With LDA, we obtain for YSc5Al4 (P4/mmm) a unit-cell volume of 197.3 Å³ and a number of formula units Z of 1.